Na4BrF3 (Pm-3m, no. 221); PBEsol; volume of the conventional unit cell (Z = 1) 135.6 Å³; volume per atom 16.96 Å³